Calculated properties

Within SevenNet-l3i5 (machine-learned potential), MoZn3 (space group Pm-3m) is found to have a unit cell volume (Z = 1) of 58.92 Å³.
Within MACE-MPA-0 (machine-learned potential), CrIrTi2 (space group P4/mmm) is found to have a unit-cell volume of 57.17 Å³, a number of formula units Z of 1 and a volume per atom of 14.29 Å³.
rock-salt ZrC (space group Fm-3m) was studied in PBEsol, where its unit cell volume (Z = 4) equals 101.8 Å³.
Within SevenNet-0 (machine-learned potential), RuCoSi2 (space group P4/mmm) is found to have a conventional cell volume (4 atoms) of 47.34 Å³.
As3B2Sb (space group P-6m2) was studied in PBE+D3(BJ), where its volume of the conventional unit cell (12 atoms) equals 249.3 Å³.
Sc2In3 (space group P4/m) was studied in r²SCAN+D3(BJ), where its volume of the conventional unit cell equals 221.4 Å³ and its number of atoms in the cell equals 10.
HgSnSr (space group P3m1) was studied in r²SCAN+rVV10, where its unit cell volume (3 atoms) equals 91.44 Å³ and its volume per atom equals 30.48 Å³.
WV3C4 (space group P-3m1) was studied in PET-MAD-S 1.6 (machine-learned potential), where its conventional cell volume equals 76.19 Å³ and its number of formula units Z equals 1.
Ca4GeAs (space group P4/mmm) was studied in LDA, where its volume of the unit cell equals 162.8 Å³ and its number of formula units Z equals 1.
Within GFN1-xTB (tight binding), InAlGa3PAs4 (space group Cm) is found to have a conventional cell volume of 468.9 Å³ and a number of formula units Z of 2.
alpha-LaS2 was studied in PET-OMat-S (machine-learned potential), where its unit cell volume equals 279.4 Å³ and its number of atoms in the cell equals 12.
Within r²SCAN, CaIn2La5 (space group I4/mmm) is found to have a volume of the conventional unit cell of 524.0 Å³, a number of formula units Z of 2 and a volume per atom of 32.75 Å³.